DFT results

compound	space group	theory	n-type DOS effective mass [m_e]	effective density of states in the conduction band at 300 K [cm⁻³]	gap to the next-higher conduction band [eV]	m_h [m_e]	hole density-of-states effective mass [m_e]	effective density of states in the valence band at 300 K [cm⁻³]
Sr2AlSbO6	Fm-3m	r²SCAN	0.33	4.8e+18	2.90	1.7	4.9	2.7e+20